{"formula": "lanthanum titanium vanadium nitride LaTi3VN5", "sg": "Pmmn, no. 59", "case": "(001) surface", "xc": "r2SCAN", "surface energy per unit area [J/m²]": 0.9}
{"formula": "Ni2P5O16", "sg": "P2/c, no. 13", "xc": "r²SCAN+U", "C44 [GPa]": 30.2, "C35 [GPa]": -15.4}
{"formula": "Rb2GeF6", "sg": "P63mc", "xc": "r2SCAN", "mean atoms-in-molecules (AIM) basin volume for Rb [Å3]": 24.5, "mean atoms-in-molecules (AIM) basin volume for Ge [Å3]": 5.4, "mean atoms-in-molecules (AIM) basin volume for F [Å3]": 15.2}
{"formula": "NaBa4C12H8", "sg": "P3m1, no. 156", "xc": "r²SCAN+rVV10", "calculated band gap Eg [eV]": 0.0}